DFT results

When the neutral V(Li) defect in LiPbP3O9 (P-1) (under lithium-rich conditions) is calculated with r²SCAN, the defect formation energy without geometry optimisation is 6.56 eV and the variation of the total magnetic moment is 1 Bohr magnetons.
We ran r²SCAN on the neutral V(Al) defect in Y3Ni6Al2 (Im-3m) (under aluminum-rich conditions) and found that its defect formation energy without geometry optimisation is 2.82 eV and its variation of the total magnetic moment is 0.0 Bohr magnetons.
When the neutral V(Se) defect in Sr2P2Se6 (P2_1/c) (Wyckoff 4e, x = 0.37, y = 0.0, z = 0.77, selenium-rich growth conditions) is calculated with r2SCAN+rVV10, the defect formation energy without geometry optimisation is 1.48 eV and the variation of the total magnetic moment is 0.0 Bohr magnetons.
When the neutral V(N) defect in potassium nitrite (Cm) (under nitrogen-rich conditions) is calculated with r²SCAN, the defect formation energy without geometry optimisation is 4.49 eV and the variation of the total magnetic moment is 1 Bohr magnetons.
When the neutral V(Mo) defect in beta-molybdenum digermanide (I4/mmm) (under molybdenum-rich conditions) is calculated with r²SCAN, the defect formation energy without geometry optimisation is 2.36 eV and the variation of the total magnetic moment is 0.0 Bohr magnetons.
We ran r2SCAN+rVV10 on a neutral Be vacancy in HgBeTe2 (I-42d) (Be-rich) and found that its defect formation energy without geometry optimisation is 2.17 eV and its variation of the total magnetic moment is 0.0 Bohr magnetons.
When the neutral V(Ba) defect in Ba3CaRu2O9 (P-3m1) (under Ba-rich growth conditions, lattice site 2d (1/3, 2/3, 0.33)) is calculated with r²SCAN, the defect formation energy without geometry optimisation is 9.20 eV.
When the neutral V(N) defect in Nb3Al2N (P4_132) (under nitrogen-rich conditions) is calculated with r²SCAN, the defect formation energy without geometry optimisation is 3.47 eV and the variation of the total magnetic moment is 0.0 Bohr magnetons.
We ran r²SCAN on the neutral V(O) defect in BiTeO4 (C2) (Wyckoff position 4c at (0.07, 0.77, 0.41), O-rich limit) and found that its defect formation energy without geometry optimisation is 3.28 eV and its variation of the total magnetic moment is 0.0 Bohr magnetons.
We ran r²SCAN on the neutral v(V) defect in 1T-lithium vanadium disulfide (under vanadium-rich conditions) and found that its defect formation energy without geometry optimisation is 4.89 eV.
When the neutral V(Cd) defect in B2 YCd (under cadmium-rich conditions) is calculated with r²SCAN, the defect formation energy without geometry optimisation is 1.80 eV.
When the neutral V(Co) defect in LaCo5P3 (Cmcm) (4a site (0, 0, 0), Co-rich conditions) is calculated with r²SCAN, the defect formation energy without geometry optimisation is 0.94 eV and the variation of the total magnetic moment is -2.8 Bohr magnetons.